Formula; Space group; Method; D_calc [g/cc]; E_compound − E_competing phases [meV per atom]; Cohesion energy [eV per atom]; Total density of states (TDOS) at EF [per eV per atom]
CuYbSi; P63/mmc; DFT (r2SCAN); 7.84; -39; 4.10; 1.58